Q: What does r2SCAN give for the 193Ir Mössbauer spectrum of IrAs3 (space group Im-3)?
A: The isomer shift at Ir nuclei with respect to a metallic Ir absorber is -0.13 mm/s.

Q: What does r2SCAN give for the 193Ir Mössbauer spectrum of TaNi2Ir (space group Cmcm)?
A: The isomer shift at Ir nuclei with respect to a metallic Ir absorber is 1.18 mm/s.

Task: estimate the r2SCAN result for the 193Ir Mössbauer spectrum of Ni5Ir (space group Cmmm).
Answer: isomer shift at Ir nuclei with respect to a metallic Ir absorber 0.77 mm/s

Q: What does r2SCAN give for the 193Ir Mössbauer spectrum of W3NiIr4 (space group I4/mmm)?
A: The isomer shift at Ir nuclei with respect to a metallic Ir absorber is 0.77 mm/s.

Q: What does r2SCAN give for the 193Ir Mössbauer spectrum of ZnFeIrO6 (space group P-31c)?
A: The isomer shift at Ir nuclei with respect to a metallic Ir absorber is 0.80 mm/s.

Task: estimate the r2SCAN result for the 193Ir Mössbauer spectrum of SrIrZnSn2 (space group P4/nmm).
Answer: isomer shift at Ir nuclei with respect to a metallic Ir absorber 0.21 mm/s

Q: What does r2SCAN give for the 193Ir Mössbauer spectrum of Ir2Al8Si (space group C2/m)?
A: The isomer shift at Ir nuclei with respect to a metallic Ir absorber is 0.55 mm/s.

Q: What does r2SCAN give for the 193Ir Mössbauer spectrum of La2Mn3IrSi4 (space group P-4m2)?
A: The isomer shift at Ir nuclei with respect to a metallic Ir absorber is 0.18 mm/s.

Task: estimate the r2SCAN result for the 193Ir Mössbauer spectrum of La4IrGa3 (space group Pmm2).
Answer: isomer shift at Ir nuclei with respect to a metallic Ir absorber 1.68 mm/s

Q: What does r2SCAN give for the 193Ir Mössbauer spectrum of SrMnIrAs2 (space group I-4m2)?
A: The isomer shift at Ir nuclei with respect to a metallic Ir absorber is -0.61 mm/s.

Task: estimate the r2SCAN result for the 193Ir Mössbauer spectrum of Sc2IrPd3Sn4 (space group P-4m2).
Answer: isomer shift at Ir nuclei with respect to a metallic Ir absorber -0.61 mm/s

Task: estimate the r2SCAN result for the 193Ir Mössbauer spectrum of NiIrF6 (space group P-31c).
Answer: isomer shift at Ir nuclei with respect to a metallic Ir absorber -1.88 mm/s

Task: estimate the r2SCAN result for the 193Ir Mössbauer spectrum of CaHfIr2 (space group P4/mmm).
Answer: isomer shift at Ir nuclei with respect to a metallic Ir absorber 1.14 mm/s

Q: What does r2SCAN give for the 193Ir Mössbauer spectrum of HfIrAuZn (space group I-4m2)?
A: The isomer shift at Ir nuclei with respect to a metallic Ir absorber is -0.09 mm/s.

Task: estimate the r2SCAN result for the 193Ir Mössbauer spectrum of Ba6IrPdAu2 (space group R3).
Answer: isomer shift at Ir nuclei with respect to a metallic Ir absorber 3.02 mm/s